Formula, Space group, Case, Functional, Remark, Result
V4Si2C, Pbam, -, r2SCAN meta-GGA, -, "bare intraband plasma frequency ħω_p 3.06 eV; minimum principal-axis bare plasma energy ħω_p,min 2.41 eV; lowest-energy plasmon 20.76 eV; total solar absorptance of an opaque surface 45 %; light transmittance τ_v of a 10 nm layer 19 %; hyperbolic window width 0.00 eV"
Tl2TbDyS4 (thallium terbium dysprosium sulfide), "P2/m, monoclinic", -, r2SCAN+rVV10 shifted to the HSE06 gap, 4f levels left out, "calculated absorption onset relative to the band gap 1.17 eV; E_onset (direct absorption, α = 10/μm) 3.73 eV; absorption coefficient at 589 nm from direct transitions 0.00 per μm; η_max of an ideal 0.5 μm thick solar cell (direct transitions only) 1.6 %"
amorphous ZrAlLaOx (Zr:Al:La = 51:37:12), -, -, r2SCAN with HSE06's shift, a learned potential made the glass, calculated band gap energy by the Tauc method 5.369 eV; n(633 nm) 1.986
MgZn2(AsO4)2, "P21/c, monoclinic", -, HSE06 hybrid DFT, -, ε_∞ 2.83; refractive index 1.68; birefringence δ 0.052; reflectivity below the band gap 0.064; electronic polarisability 15.5 Å³ per formula unit
ordered Mg0.6Hg0.4S, "I-4m2, tetragonal", on the lattice of Mg3Hg2Se5, r2SCAN meta-GGA, -, elastic Debye temperature θ_D 249.7 K
UPtSi (uranium platinum silicide), "C2/m, monoclinic", -, r2SCAN meta-GGA, -, G 58 GPa; Young's modulus of elasticity 151 GPa
CoGaAlO4, P41, -, r2SCAN+U and HSE06, -, elastic constant C11 371 GPa; elastic constant C12 117 GPa; elastic constant C13 166 GPa; elastic constant C33 296 GPa; elastic constant C44 128 GPa; elastic constant C66 76.9 GPa
RuCo2NiPtAl5, "Amm2, orthorhombic", -, r2SCAN+rVV10, -, E_form -0.7 eV/atom
Li-Mg-Cd-Ga compound LiMg4Cd2Ga, "I4/mcm, tetragonal", (321)-oriented surface, r2SCAN meta-GGA, -, surface energy σ 0.7 J/m^2
Hf10C9 (hafnium carbide), "P-1, triclinic", -, r2SCAN meta-GGA, -, V/N 13 Å³/atom
KMnVCl6 (potassium manganese vanadium chloride), "P312, trigonal", -, r2SCAN+U+rVV10, -, 3p orbital population per Cl atom (occupied states) 5.6; Cl 3p-band center vs. VBM (occupied states) -2.56 eV
Y3Cu2Ga, P-3m1, -, r2SCAN meta-GGA, -, net magnetization 0.0 μ_B/atom